Computed values

Compound; Symmetry; Theory; Remark; Enthalpy of mixing ΔH_mix from the Fm-3m end members PbSe and PbTe [meV/atom]
Pb4Te3Se; Pm-3m, #221; PBEsol; doubtful: the cell and its end members may not have kept one structure; 23.02
Pb4TeSe3; Pm-3m, #221; PBE; doubtful: it includes the strain energy of another functional's geometry; 25.95